Computed values

Task: estimate the DFT (r2SCAN) result for LiHoCdP2 in #164.
Answer: cell volume V 201.0 Å³, number of atoms in the cell 10 and volume per atom 20.10 Å³

Task: estimate the DFT (r2SCAN) result for Al$_{20}$Mg$_{2}$Sc in Amm2, No. 38.
Answer: volume of the conventional unit cell (92 atoms) 1527 Å³ and volume per atom 16.60 Å³

Q: What does r²SCAN+rVV10 give for Sn$_{2}$O in C222, No. 21?
A: The volume of the unit cell (Z = 12) is 880.6 Å³.

Task: estimate the DFT (r2SCAN) result for Sc$_{2}$KF$_{7}$ in Cmmm, No. 65.
Answer: unit-cell volume 279.4 Å³, number of atoms in the cell 20 and volume per atom 13.97 Å³

Task: estimate the DFT-PBEsol result for AlPt$_{4}$Si in P4/nmm, No. 129.
Answer: unit cell volume (12 atoms) 186.0 Å³ and volume per atom 15.50 Å³

Q: What does WC give for bcc K?
A: The volume of the conventional unit cell is 138.8 Å³, the number of atoms in the cell is 2 and the volume per atom is 69.41 Å³.

Q: What does DFT-PBEsol give for In$_{2}$Au$_{3}$Ni$_{4}$ in C2/m, No. 12?
A: The unit cell volume (18 atoms) is 262.2 Å³ and the volume per atom is 14.56 Å³.

Task: estimate the DFT-PBE result for Pt in Fm$\bar{3}$m, No. 225.
Answer: cell volume (4 atoms) 62.48 Å³

Task: estimate the hybrid DFT (HSE06) result for Ir$_{5}$NbTa$_{3}$ in Imm2, No. 44.
Answer: unit cell volume (Z = 2) 282.2 Å³

Task: estimate the PW91 result for rocksalt LiF.
Answer: volume of the unit cell (Z = 4) 66.87 Å³

Task: estimate the r²SCAN+rVV10 result for MgCu$_{2}$SiTe$_{4}$ in Pc, No. 7.
Answer: unit cell volume 438.7 Å³ and number of atoms in the cell 16

Q: What does DFT-PBEsol give for WMoO6 in P4mm?
A: The unit-cell volume is 111.5 Å³ and the number of atoms in the cell is 8.

Task: estimate the DFT-PBEsol result for SiSn in I212121.
Answer: unit cell volume 426.1 Å³ and number of formula units Z 8

Task: estimate the DFT (r2SCAN) result for TlNi$_{2}$Fe$_{2}$ in R$\bar{3}$m, No. 166.
Answer: cell volume V (hexagonal axes) 203.2 Å³ and number of atoms in the cell 15

Task: estimate the DFT (r2SCAN) result for AlGe in Cmcm, No. 63.
Answer: volume of the unit cell (160 atoms) 3146 Å³

Q: What does DFT-PBEsol give for NbTaLi$_{2}$O$_{6}$ in R$\bar{3}$, No. 148?
A: The unit cell volume (hexagonal axes) is 316.8 Å³ and the number of formula units Z is 3.

Task: estimate the CAM-B3LYP result for Ca$_{3}$N$_{2}$ in R$\bar{3}$c, No. 167.
Answer: cell volume V (hexagonal axes) 541.0 Å³ and number of atoms in the cell 30

Task: estimate the DFT-PBEsol result for ZnPtBa in P6$_{3}$/mmc, No. 194.
Answer: cell volume 150.1 Å³ and number of formula units Z 2

Task: estimate the LAK result for AlWTa$_{2}$ in P4/mmm, No. 123.
Answer: cell volume (Z = 1) 69.40 Å³ and volume per atom 17.35 Å³

Q: What does DFT-PBEsol give for CuGeNO in Pmmn?
A: The unit cell volume is 82.02 Å³ and the number of atoms in the cell is 8.

Task: estimate the DFT (r2SCAN) result for AgSr$_{2}$Ge$_{3}$ in Fmmm, No. 69.
Answer: volume of the conventional unit cell (48 atoms) 1212 Å³

Task: estimate the vdW-DF-cx result for Mo$_{3}$TaS$_{7}$Te in Cm, No. 8.
Answer: cell volume V (Z = 2) 453.8 Å³ and volume per atom 18.91 Å³

Task: estimate the PET-OMAD-S (machine-learned potential) result for BaMg2SbBi in Cm.
Answer: unit cell volume (10 atoms) 324.8 Å³

Q: What does PET-OMat-S (machine-learned potential) give for SmCo3B2 in P6/mmm?
A: The volume of the conventional unit cell is 66.80 Å³ and the number of formula units Z is 1.